Calculated properties

V<sub>11</sub>Mn intermetallic (Immm)
functional: optPBE-vdW
calculated band gap: 0.00 eV

M'-LuO<sub>4</sub>Ta, vacancy on the O sublattice, on the 4g position, fractional coordinates 0.27, 0.43, -0.0
functional: r²SCAN with HSE06 band edges
remark: further charges may be stable
emission width at 300 K (hole capture at charge 0): 0.61 eV